Simulation summary

AgRuAu2 (I-4m2) by HSE12s -> unit-cell volume (Z = 2) 137.6 Å³
PbSnPBi (R3m) by revPBE -> unit-cell volume (hexagonal axes, 12 atoms) 435.4 Å³
Ac2Cu2O5 (C2/m) by r2SCAN+U -> unit-cell volume (18 atoms) 276.3 Å³
Sr2CaSe3 (Cmcm) by r²SCAN -> unit-cell volume (24 atoms) 710.2 Å³
Cu2CdSnO4 (I4mm) by GGA-PBEsol -> unit-cell volume (Z = 2) 197.2 Å³, volume per atom 12.33 Å³
TlAl5Cr2O12 (R-3) by r2SCAN+rVV10 -> unit-cell volume (hexagonal axes) 1237 Å³, number of atoms in the cell 120, volume per atom 10.31 Å³
ScPO4 (I-4) by GGA-PBE -> unit-cell volume (12 atoms) 266.1 Å³, volume per atom 22.17 Å³
In5NAsP2Sb (Pm) by PET-OMAD-S (machine-learned potential) -> unit-cell volume (Z = 2) 508.1 Å³